DFT results

ZnS (P3m1) | DFT-r2SCAN | wavenumber of the most intense infrared band: 274 1/cm | intensity of the strongest IR band: 297 km/mol | total infrared absorption intensity: 533 km/mol | highest LO frequency of the IR-active modes: 343 1/cm [lab value: ZnS (zincblende, F-43m): zone-centre LO phonon 350 cm⁻¹ (298 K, Raman scattering)]
AgCrO3F (C2/m) | DFT-r2SCAN | wavenumber of the most intense infrared band: 922 1/cm | intensity of the strongest IR band: 573 km/mol | total infrared absorption intensity: 1907 km/mol | highest LO frequency of the IR-active modes: 1018 1/cm
Cu₂MgP₂O₈ (P1, no. 1) | r2SCAN and HSE06 | wavenumber of the most intense infrared band: 988 1/cm | intensity of the strongest IR band: 1291 km/mol | total infrared absorption intensity: 8782 km/mol | highest LO frequency of the IR-active modes: 1203 1/cm
Ni₂Sr₃O₅ (Immm, no. 71) | r2SCAN+U | wavenumber of the most intense infrared band: 535 1/cm | intensity of the strongest IR band: 1905 km/mol | total infrared absorption intensity: 6855 km/mol | highest LO frequency of the IR-active modes: 670 1/cm
BaCo(PO4)2 (R-3) | r2SCAN+U and HSE06 | wavenumber of the most intense infrared band: 941 1/cm | intensity of the strongest IR band: 7228 km/mol | total infrared absorption intensity: 12698 km/mol | highest LO frequency of the IR-active modes: 1117 1/cm
AgAsF₆ (R3̄, no. 148) | DFT-r2SCAN | wavenumber of the most intense infrared band: 658 1/cm | intensity of the strongest IR band: 685 km/mol | total infrared absorption intensity: 1584 km/mol | highest LO frequency of the IR-active modes: 728 1/cm
BaC₂O₂N₂ (R3̄c, no. 167) | DFT-r2SCAN | wavenumber of the most intense infrared band: 1475 1/cm | intensity of the strongest IR band: 2056 km/mol | total infrared absorption intensity: 5535 km/mol | highest LO frequency of the IR-active modes: 1568 1/cm
InBF₄ (Pmn2₁, no. 31) | DFT-r2SCAN | wavenumber of the most intense infrared band: 1042 1/cm | intensity of the strongest IR band: 816 km/mol | total infrared absorption intensity: 2653 km/mol | highest LO frequency of the IR-active modes: 1123 1/cm
EuVO4 (I41/amd) | r2SCAN and HSE06 | wavenumber of the most intense infrared band: 781 1/cm | intensity of the strongest IR band: 2819 km/mol | total infrared absorption intensity: 6895 km/mol | highest LO frequency of the IR-active modes: 1005 1/cm